Zr-Ni compound ZrNi₅ [Cmmm] by vdW-DF3-opt2 -> unit-cell volume (Z = 2) 144.9 Å³, volume per atom 12.07 Å³
MgSnGe₂O₆ [R3] by r²SCAN+rVV10 -> cell volume (hexagonal axes) 407.1 Å³, number of atoms in the cell 30
Sr₃InGa₃O₆(AsO₄)₂ [P321] by DFT-PBEsol -> volume of the unit cell (23 atoms) 316.0 Å³, volume per atom 13.74 Å³
Co-Cu compound CoCu [P4/mmm] by EAM (force field) -> volume of the unit cell (Z = 1) 22.86 Å³
Mn-Ga-Al-In compound Mn₂Ga₂AlIn [Amm2] by DFT-PBEsol -> volume of the unit cell 198.7 Å³, number of atoms in the cell 12, volume per atom 16.56 Å³
LiAcNpO5 [C2/c] by r²SCAN+U -> volume of the unit cell (Z = 4) 486.7 Å³
YPbPS [P4/mmm] by DFT-PBE -> unit cell volume (Z = 1) 98.54 Å³
magnesium tantalum oxide (Mg₂TaO₄) [Cm] by DFT (r2SCAN) -> unit cell volume (112 atoms) 1263 Å³
calcium nickel niobium oxide (Ca₂NiNbO₆) [P2₁/m] by DFT (r2SCAN) -> volume of the conventional unit cell 226.6 Å³, number of atoms in the cell 20
NaBeB6 [R-3m] by DFT-PBE -> unit cell volume (hexagonal axes, 48 atoms) 429.6 Å³, volume per atom 8.950 Å³
lithium actinium tantalum oxide (LiAc₂TaO₆) [P2₁/c] by DFT (r2SCAN) -> volume of the conventional unit cell 269.2 Å³, number of formula units Z 2, volume per atom 13.46 Å³
Hg₄Te₃Se [P-43m] by PBE+D4 -> unit-cell volume 273.2 Å³, number of formula units Z 1